Computed values

monoclinic Ge1 Si2 in Cm
functional: DFT (PBEsol)
unit cell volume (24 atoms): 500.5 Å³

monoclinic As1 Ba2 O6 Sb1 in Cm
functional: DFT (PBEsol)
unit cell volume (40 atoms): 583.5 Å³

ZrTaSi2C4 in P1
functional: SevenNet-l3i5 (machine-learned potential)
unit cell volume: 201.6 Å³
number of formula units Z: 2

trigonal Mg1 Te2 Zn1 in P3m1
functional: MACE-MPA-0 (machine-learned potential)
unit cell volume: 386.6 Å³
number of atoms in the cell: 12
volume per atom: 32.22 Å³